DFT results

Task: estimate the r2SCAN result for Y4InGa12 (space group Im-3m).
Answer: perceptual lightness L* 87, a* 0.00, color parameter b* 3 and colour coordinate C* (CIELAB) 3

Q: What does r2SCAN give for As2BGa (space group R3m, #160) ((10-10) in-plane biaxial strain of +1%, no out-of-plane cell relaxation)?
A: The calculated min. direct gap is 0.504 eV.

Task: estimate the r2SCAN+rVV10 result for a film of ZrTe3(001) on YScO3(001).
Answer: d_min (film–substrate) 3.25 Å and interface dipole potential -0.337 eV

Task: estimate the r2SCAN+SOC result for Au2CuGeSr (space group Imm2, #44).
Answer: N(E) within ~0.2 eV of EF 0.398 states/eV per atom

Q: What does r2SCAN give for PdCuZn6 (space group R-3m)?
A: The interband part of Im ε(ω) at a photon energy of 3 eV is 14 and the interband part of Im ε(ω) at a photon energy of 5 eV is 5.3.

Measurements on Al2Ce (Fd-3m) find a formation enthalpy of -42 kcal/mol (298 K).
Q: What does LDA give for cubic Laves phase Al2Ce?
A: The ΔHf is -0.40 eV/atom.

Task: estimate the r2SCAN+rVV10 result for HfSbSe4 (space group C2/m) (no spin).
Answer: cell volume per atom 26.9 Å³ per atom

Q: What does r2SCAN give for Rb3HSe2O8 (space group C2/m)?
A: The energy above the convex hull is 0.0 meV per atom, the cohesion energy is 3.69 eV/atom and the mass per unit volume is 3.77 g/cc.

Q: What does r2SCAN and r2SCAN+rVV10 give for BaCl4Zn (space group Pbcn, #60)?
A: The optical dielectric constant is 2.92, the ionic dielectric constant is 4.91, the index of refraction (n) is 1.71, the birefringence is 0.017, the reflectivity below the band gap is 0.069 and the electronic polarizability αe is 15.6 Å³ per formula unit.

Task: estimate the r2SCAN result for the (001) surface of Al5Si (space group Cmmm).
Answer: specific surface energy 0.98 J m-2

Task: estimate the r2SCAN+U result for F8Np2Rb (space group C2/m, #12).
Answer: net spin moment 0.00 μB per atom

Q: What does r2SCAN give for Ni3Sn4 (space group C2/m)?
A: The resistivity × MFP, worst axis is 24.7 ×10⁻¹⁶ Ω m².

Task: estimate the r2SCAN result for Ga5RhTi (space group P4/mmm, #123).
Answer: absorption cross section per particle volume (C_abs/V) for a small sphere immersed in water, 400 to 700 nm 12 μm²/μm³ and absorption cross section per particle volume (C_abs/V) for a small sphere immersed in water, 700 to 1350 nm 6.3 μm²/μm³

Task: estimate the r2SCAN+rVV10 result for a film of Dy(0001) on bcc W(110).
Answer: work per unit area to separate the interface into two free surfaces 3.66 J m-2, d_min (film–substrate) 2.82 Å and work function difference (Dy minus W) -1.63 eV

Q: What does PBE0 give for the Hf_Y–V_O complex in C-type O3Y2?
A: The E_bind for (Hf_Y-V_O) (q = +3) from Hf_Y (q = +1) + V_O (q = +2) (positive if bound) is -0.45 eV, the E_bind for (Hf_Y-V_O) (q = +2) from Hf_Y (q = +1) + V_O (q = +1) (positive if bound) is -0.29 eV, the E_bind for (Hf_Y-V_O) (q = +1) from Hf_Y (q = +1) + V_O (q = 0) (positive if bound) is 0.10 eV, the E_bind for (Hf_Y-V_O) (q = 0) from Hf_Y (q = 0) + V_O (q = 0) (positive if bound) is 0.23 eV, the E_bind for (Hf_Y-V_O) (q = -1) from Hf_Y (q = 0) + V_O (q = -1) (positive if bound) is 0.28 eV and the E_bind for (Hf_Y-V_O) (q = -2) from Hf_Y (q = -1) + V_O (q = -1) (positive if bound) is 0.19 eV.

Task: estimate the r2SCAN+rVV10 result for amorphous Al57Sr43 oxide (remark: a learned potential made the glass; this method failed its lab check; its conductivities tend to be low).
Answer: Allen–Feldman (AF) thermal conductivity at T = 300 K 0.750 W/(m·K) and α(300 K) 0.365 mm²/s